First-principles data

1. O12Pa3SbTl4 (Im-3m): r2SCAN + spin-orbit coupling valence-band split-off energy 0.036 eV, hole-band spin splitting 0.00 meV, coefficient α of the SOC-induced valence-band spin splitting 0.00 eV Å, conduction-band spin splitting 0.00 meV, spin-splitting parameter α of the conduction band 0.00 eV Å
2. HfMg3N6Zr2 (C2/m): r2SCAN + spin-orbit coupling valence-band split-off energy 0.062 eV, hole-band spin splitting 0.00 meV, coefficient α of the SOC-induced valence-band spin splitting 0.00 eV Å, conduction-band spin splitting 0.00 meV, spin-splitting parameter α of the conduction band 0.00 eV Å